Calculated properties

Formula & Symmetry & System & experiment & Theory & Remark & Result \\
\hline
Sr8Bi4H2O & I4/mmm & - & - & r2SCAN+rVV10 & - & zz component of the O electric-field-gradient tensor in its principal axis system 4.58 ×10²¹ V/m²; η_Q(O) 0.00; magnitude of the O quadrupole coupling constant 2.84 MHz; highest O NQR frequency 0.851 MHz; zz component of the H electric-field-gradient tensor in its principal axis system -0.026 ×10²¹ V/m²; η_Q(H) 0.00 \\
Ba4LiNb2O12Ta & I4/mmm, No. 139 & - & - & hybrid DFT (HSE06) & - & average volume per atom 13.8 Å³/atom \\
Nd3S2Br5 & Pnma & - & - & r2SCAN+rVV10 & - & hole effective mass along b 1.0 m_0; hole effective mass along the a axis 6.2 m_0; hole eff. mass (c direction) 6.6 m_0 \\
CaPtZn2 & Pnma & - & - & DFT (r2SCAN) & - & CIELAB lightness L* 78; a* coordinate in CIELAB color space 4; CIELAB b* 7; metric chroma C*_ab 8 \\
AlCd2InSb2Te2 & C2, No. 5 & - & - & hybrid DFT (HSE06) & - & calculated direct band gap 1.27 eV \\
cubic CdSe(110)/cubic CuI(110) heterointerface & - & - & - & hybrid DFT (HSE06) & not checked against measurements & valence-band offset (CdSe minus CuI) -0.80 eV; conduction-band offset (CdSe minus CuI) -1.96 eV \\
AlBiNi2Ti2 & I-42d, No. 122 & vacant Ni site (Va_Ni) & - & r2SCAN with HSE06 band edges & - & ZPL energy for electron capture by the +1 charge state 0.33 eV; Franck-Condon shift d_FC for capture of an electron by a center of charge +1 0.11 eV; average phonon energy for electron capture in charge state +1 25 meV; Huang–Rhys factor (lower bound) for electron capture in the +1 charge state 4.5; classical NMP barrier (e⁻ capture, initial charge state +1) 0.11 eV; peak emission energy E_em for electron capture at charge +1 (if radiative) 0.22 eV \\
Ti4Ru3Ag & Pmmm & - & - & optB88-vdW & doubtful: it includes the strain energy of another functional's geometry & formation enthalpy -0.49 eV per atom \\
tetragonal potassium azide & I4/mcm, No. 140 & electron transport & - & r2SCAN + spin-orbit coupling & - & Seebeck coefficient (1e+18 cm⁻³ doping, 300 K) -526 uV/K; Seebeck coefficient (1e+19 cm⁻³ doping, 300 K) -330 uV/K; Seebeck coefficient (1e+20 cm⁻³ doping, 300 K) -152 uV/K; Seebeck coefficient (1e+21 cm⁻³ doping, 300 K) -65 uV/K \\
Pb4S5Sn & C2/m, No. 12 & (010) surface plane, 8.3 Å slab & - & hybrid DFT (HSE06) & - & calculated smallest direct gap 1.853 eV \\
Al3CoGe2Mg3 & P-62m, No. 189 & - & - & DFT (r2SCAN) & - & average Bader charge of Mg 1.60 e; average Bader charge of Co -3.84 e; average Bader charge of Al 1.29 e; average Bader charge of Ge -2.41 e \\
Cs2NaIrH6 & P-3m1 & - & - & DFT (r2SCAN) & - & calculated band-gap energy 3.02 eV \\
Ba3HfMn2O9 & P63/mmc, No. 194 & at T = 600 K & - & r2SCAN+U & - & upper cut-off frequency enclosing 50% of the integrated spectral thermal conductivity κ(ω) 58 1/cm; upper cut-off frequency enclosing 90% of the integrated spectral thermal conductivity κ(ω) 248 1/cm \\
Al2BaO6Ti & C2/c, No. 15 & - & - & r2SCAN shifted to the HSE06 gap & - & photon energy at which the direct absorption coefficient reaches 1 μm⁻¹ 5.86 eV; calculated energy difference ΔE (absorption onset minus band gap) 0.03 eV; photon energy at which the direct absorption coefficient reaches 10 μm⁻¹ 6.17 eV; direct absorption coefficient at 589 nm 0.00 per μm; photovoltaic efficiency limit of a 0.5 μm film from direct optical transitions 0.0 % \\
K3Na2P3Si & Cmce, No. 64 & - & - & r2SCAN+rVV10 & - & average Bader charge of K 0.75 e; average Bader charge of Na 0.79 e; average Bader charge of Si 1.63 e; average Bader charge of P -1.82 e \\
CaO5Ti2 & C2, No. 5 & electron transport & - & r2SCAN + spin-orbit coupling & - & Seebeck coefficient (1e+18 cm⁻³ doping, 900 K) -686 uV/K; Seebeck coefficient (1e+19 cm⁻³ doping, 900 K) -488 uV/K; Seebeck coefficient (1e+20 cm⁻³ doping, 900 K) -293 uV/K; Seebeck coefficient (1e+21 cm⁻³ doping, 900 K) -120 uV/K \\
O7TiV2 & Pa-3, No. 205 & - & - & r2SCAN+U+rVV10 & - & average volume per atom 15.5 Å³/atom \\
Co2NbZn & P4/mmm, No. 123 & - & - & DFT (r2SCAN) & - & plasma frequency 3.34 eV; square root of the mean-square Fermi velocity 3.35 ×10⁵ m/s; bulk resistivity × electron mean free path 16.0 ×10⁻¹⁶ Ω m²; smallest principal plasma frequency 3.17 eV; highest plasma frequency ω_p in any direction 3.42 eV; product of resistivity and electron mean free path along the most favourable axis 15.5 ×10⁻¹⁶ Ω m² \\
GaGeNO2 & C2/m, No. 12 & carriers: electrons & - & a model fitted to full electron-phonon transport (PBEsol, on bands fitted to HSE06's) & - & peak directionally averaged thermoelectric power factor for electrons, predicted by a model fit to full matrix elements 7.7 μW/(cm K²) \\
KLiYF5 & P21/c & F vacancy, site 4e at 0.04 0.51 0.82 & - & DD-RSH-CAM & - & (0/+) defect level above the top of the valence band 10.63 eV; (0/+) defect level below the bottom of the conduction band 3.06 eV; (-/0) defect level above the top of the valence band 11.88 eV; (-/0) defect level below the bottom of the conduction band 1.81 eV \\
Br2ClSc & C2/m, No. 12 & - & - & DFT (LDA) & - & average volume per atom 27.0 Å³/atom \\
B4MoRe2 & Immm, No. 71 & in the unit cell of MoMn2B4 & - & DFT (r2SCAN) & - & calculated band-gap energy 0.00 eV \\
As2LuTa & P63/mmc, No. 194 & - & - & DFT (PBEsol) & - & bulk modulus B_0 127 GPa \\
Al6NiTi3 & Amm2, No. 38 & - & - & MEAM (force field) & - & Hill shear modulus 52.28 GPa; VRH Young's modulus 137.5 GPa; maximum phonon frequency at Γ (simulation cell) 397.2 1/cm; Poisson's ratio (Hill) 0.315; longitudinal sound velocity v_l (polycrystalline) 7.081 km/s; isotropic aggregate V_S 3.682 km/s \\
Pd6PtAu5 & Immm & - & - & DFT (r2SCAN) & - & ε_1 at 633 nm -10; imaginary part of the dielectric constant at a wavelength of 633 nm 17 \\
CrGaIr2 & I4/mmm, No. 139 & - & - & DFT (r2SCAN) & - & plasma frequency 2.55 eV; square root of the mean-square Fermi velocity 3.45 ×10⁵ m/s; bulk resistivity × electron mean free path 29.8 ×10⁻¹⁶ Ω m²; smallest principal plasma frequency 1.64 eV; highest plasma frequency ω_p in any direction 3.77 eV; product of resistivity and electron mean free path along the most favourable axis 14.6 ×10⁻¹⁶ Ω m² \\
CdTi2 & C2/m, No. 12 & - & - & hybrid DFT (HSE06) & doubtful: the average over energy may be far from the value at the Fermi level itself, and can even change the other way & average DOS within approximately ±0.4 eV of the Fermi level 0.396 states/eV per atom \\
Cd2SeTe(110)–Pd2Si interface & - & - & - & r2SCAN with HSE06 band edges & this method failed a lab check: a barrier's change between two contacts on one III–V crystal; this method failed a lab check: a barrier's change between two nitrides or other such compounds on Si or Ge & barrier height Φ_Bn 0.06 eV; barrier height Φ_Bp 1.04 eV \\
InN2TiW & C2/m, No. 12 & - & - & DFT (r2SCAN) & - & magnetization M 0.00 μB/atom \\
SrPd12P6 & R-3m & - & - & DFT (r2SCAN) & - & R(450 nm) 39 %; R(550 nm) 42 %; R(633 nm) 50 %; R(650 nm) 51 % \\
silicon & Pbam, No. 55 & - & Si (Fd-3m): hole mass = 0.54 m_e & DFT (r2SCAN) & - & electron DOS mass m_de 1.1 m_0; 300 K effective density of conduction-band states N_C 2.8e+19 cm⁻³; energy distance from the lowest conduction band to the next 0.00 eV; effective hole mass 0.30 m_0; hole DOS mass m_dh 0.67 m_0; valence band effective density of states N_v at 300 K 1.4e+19 cm⁻³ \\
Hf4In3N3Ti2 & C2/c, No. 15 & - & - & DFT (r2SCAN) & - & average Bader charge of Hf 1.50 e; average Bader charge of Ti 1.36 e; average Bader charge of In -0.90 e; average Bader charge of N -2.00 e \\